DFT results

1. PdAgCu in P3m1, trigonal: HSEsol+SOC volume of the unit cell 43.02 Å³, number of atoms in the cell 3
2. Nb₃AlC₂N₂ in Cm, monoclinic: PBEsol volume of the conventional unit cell (Z = 2) 170.7 Å³